formula  space group  system  functional  migration barrier (along [0 0 1]) [eV]  upper bound on the migration barrier (in all three dimensions) [eV]
HfSiO4 (hafnium orthosilicate)  I4_1/amd, #141  Zr interstitial migration, zircon-type, +4 charge state  DFT (r2SCAN)  1.39  2.21